Calculated properties

Within DFT (r2SCAN), Ga2MnS2Se2 (P1) is found to have a shear elastic modulus of 22.7 GPa, a Young's modulus E of 57.6 GPa, a Poisson's ratio ν of 0.27, a calculated density of 4.20 g/cc, a B of 41.2 GPa and a universal anisotropy of 1.1.
AlCu3 (Pmmm) was studied in DFT (r2SCAN), where its shear elastic modulus equals 41.7 GPa, its Young's modulus E equals 114 GPa, its Poisson's ratio ν equals 0.37, its calculated density equals 7.44 g/cc, its B equals 149 GPa and its universal anisotropy equals 20. In the lab, AlCu3 (bcc, Im-3m) shows a Young's modulus of 81.4 GPa (polycrystal, 873 K).
GaNd3NiS7 (P6_3) was studied in DFT (r2SCAN), where its shear elastic modulus equals 32.2 GPa, its Young's modulus E equals 82.5 GPa, its Poisson's ratio ν equals 0.28, its calculated density equals 4.97 g/cc, its B equals 62.8 GPa and its universal anisotropy equals 0.34.
Within DFT (r2SCAN), MgSi2Y2 (P4/mbm) is found to have a shear elastic modulus of 65.0 GPa, a Young's modulus E of 154 GPa, a Poisson's ratio ν of 0.18, a calculated density of 3.94 g/cc, a B of 81.0 GPa and a universal anisotropy of 0.42.
Within DFT (r2SCAN), LaSc3Zn4 (P4/mmm) is found to have a shear elastic modulus of 34.4 GPa, a Young's modulus E of 88.4 GPa, a Poisson's ratio ν of 0.29, a calculated density of 5.41 g/cc, a B of 68.8 GPa and a universal anisotropy of 0.98.
Within DFT (r2SCAN), Sc5S6 (C2/m) is found to have a shear elastic modulus of 60 GPa and a Young's modulus E of 146 GPa.
BaIn8 (I4/mmm) was studied in DFT (r2SCAN), where its shear elastic modulus equals 10.5 GPa, its Young's modulus E equals 28.7 GPa, its Poisson's ratio ν equals 0.36, its calculated density equals 6.81 g/cc and its B equals 34.5 GPa.
Within DFT (r2SCAN), B3TaW (Cmcm) is found to have a shear elastic modulus of 219 GPa, a Young's modulus E of 540 GPa, a Poisson's ratio ν of 0.23, a calculated density of 13.7 g/cc, a B of 334 GPa and a universal anisotropy of 0.16.